Calculated properties

1. monoclinic CsNb(PO4)2 (space group C2/m): HSE06 calculated Eg (direct) 4.35 eV, calculated Eg (with SOC) 4.25 eV
2. tetragonal yttrium oxyfluoride, n-type conduction: HSE06 + spin-orbit coupling maximum S²σ/τ at 300 K 15 ×10¹⁰ W/(m K² s), maximum S²σ/τ at 600 K 45 ×10¹⁰ W/(m K² s), maximum S²σ/τ at 900 K 71 ×10¹⁰ W/(m K² s)
3. hexagonal TmAgGe (space group P-62m): r2SCAN mean Bader effective charge QB of Tm 1.61 e, mean Bader effective charge QB of Ag -0.46 e, mean Bader effective charge QB of Ge -1.15 e
4. Ti4Ta2Zn3C3 (space group C2/c): r2SCAN N(EF) 0.42 per eV per atom
5. monoclinic CsTl2LaSeS2 (space group P21/m): r2SCAN+rVV10 E_form -1.41 eV per atom
6. AlNS2Cl4 (space group Pnma): r2SCAN+rVV10 shifted to the HSE06 gap calculated absorption edge offset above Eg 0.09 eV, direct absorption edge (α = 10 μm⁻¹) 3.19 eV, linear absorption coefficient (direct transitions, 589 nm) 0.00 per μm, maximum theoretical PV efficiency for a 0.5-micrometer-thick absorber (direct absorption only) 3.4 %
7. monoclinic Na3Ce2AgSe6 (space group C2/m): r2SCAN+rVV10 electric field gradient Vzz at Ag 1.63 ×10²¹ V/m², Ag quadrupolar asymmetry parameter ηQ 0.01
8. InOF(100) with a Pr(0001) overlayer: r2SCAN+rVV10 (remark: this method failed a lab check: work of separation) ideal work of separation (W_sep) 3.76 J/m²
9. rhombohedral MgGe2 (space group R-3m): r2SCAN average Bader volume of Mg 6.9 Å3, average Bader volume of Ge 27.7 Å3
10. triclinic Fe2InSnO6 (space group P1), at 600 K: r2SCAN+U ω at 50% κph accumulation (100 nm grains) 79 cm-1, ω at 90% κph accumulation (100 nm grains) 214 cm-1
11. triclinic La2YScO6 (space group P1): r2SCAN ε(0) 16.5
12. orthorhombic Ca2Sc2O5 (space group Pnma): r2SCAN E_form -3.50 eV per atom
13. orthorhombic Ca5Sb4 (space group Cmce): r2SCAN+rVV10 volume 30.2 Å³/atom
14. monoclinic LiZn2GaCl6 (space group C2/c): r2SCAN+rVV10 electric field gradient Vzz at Li -0.089 ×10²¹ V/m², Li quadrupolar asymmetry parameter ηQ 0.01, magnitude of e²qQ/h at the Li site 0.086 MHz, highest Li NQR frequency 0.043 MHz, electric field gradient Vzz at Zn -1.89 ×10²¹ V/m², Zn quadrupolar asymmetry parameter ηQ 0.99
15. hexagonal K3Ge2Nb3O13 (space group P-62m): r2SCAN average electron effective mass 1.40 mₑ
16. rhombohedral ordered Pt2Sn0.5Si0.5 (space group R-3m): r2SCAN N(EF) 0.18 per eV per atom
17. Nb2GaN (space group P63/mmc): r2SCAN E_form -0.81 eV per atom
18. tetragonal Ba2ScO3F (space group I4mm), V(F): r2SCAN with HSE06 band edges zero-phonon line energy E_ZPL for capture of a hole by the defect with charge 0 3.14 eV, lattice relaxation energy for hole capture by the 0 charge state 0.74 eV, mean phonon energy of the q → q + 1 hole-capture transition with q = 0 47 meV, S (Huang–Rhys, lower bound) for h⁺ capture at q = 0 15.8, classical hole capture barrier (q = 0) 1.94 eV, emission peak energy for radiative hole capture in charge state 0 2.40 eV
19. rhombohedral Nb3Ru4Al (space group R-3m), on the lattice of Nb3Ru4In: optB88-vdW (remark: doubtful: the average over energy may be far from the value at the Fermi level itself, and can even change the other way) DOS near EF (about ±0.2 eV) 1.027 states/eV per atom
20. rhombohedral Cs4Au7Sn2 (space group R-3m): r2SCAN Au 5d contribution to N(EF) in states per eV per Au atom 0.040, Sn 5s contribution to N(EF) in states per eV per Sn atom 0.13, Sn 5p contribution to N(EF) in states per eV per Sn atom 0.35
21. Ti2GeSi3 (space group Pmmn), at 600 K: r2SCAN v_median of heat carriers along the axis of smallest κ 3.2 km s⁻¹, median lifetime of heat-carrying phonons along the direction of lowest thermal conductivity 9.9 ps
22. ThCr2Si2-type SrCo2Si2 (space group I4/mmm): r2SCAN electric field gradient Vzz at Sr -4.71 ×10²¹ V/m², Sr quadrupolar asymmetry parameter ηQ 0.00, magnitude of e²qQ/h at the Sr site 34.7 MHz, highest Sr NQR frequency 5.79 MHz, electric field gradient Vzz at Co -3.37 ×10²¹ V/m², Co quadrupolar asymmetry parameter ηQ 0.00
23. amorphous O-Zr (33.3 at.% Zr, balance O), Se(Zr), mean over sites: HSE06 (remark: this method failed its lab check; a learned potential made the glass) E(+2/0) - E_VBM 1.53 eV, E_CBM - E(+2/0) 3.68 eV
24. cubic Ba2ZrFeO6 (space group Fm-3m): PBEsol DOS near EF (about ±0.4 eV) 0.324 states/eV per atom, near-EF spin polarization -95.30 %, max. atomic spin moment ms 1.619 Bohr magnetons